Simulation summary

| compound | symmetry | system | theory | remark | result |
|---|---|---|---|---|---|
| tetragonal ordered In₀.₅Ga₀.₅Te | I4/mcm, tetragonal | uniaxial ε_[100] = -1.5%, ε⊥ = 0 | DFT (PBEsol) | without LO-TO splitting | highest Γ-point phonon frequency 219 cm^-1 |
| La3Pt4Zn4 | Immm | - | r2SCAN meta-GGA | - | D_calc 10.78 g cm⁻³; E_hull (compound itself excluded from the hull) -21 meV atom⁻¹; cohesive energy (E_coh) 4.63 eV atom⁻¹; total DOS at the Fermi energy 0.49 per eV per atom |